- Al$_4$Au$_3$La$_2$Si (P$\bar{4}$m2, no. 115): r²SCAN electrons per atom (filled shells, La 5d) 2.3, band centre from the Fermi level (filled shells, La 5d) -2.35 eV, electrons per atom (filled shells, La 4f) 0.2, band centre from the Fermi level (filled shells, La 4f) -1.96 eV, electrons per atom (filled shells, Au 5d) 9.5, band centre from the Fermi level (filled shells, Au 5d) -5.54 eV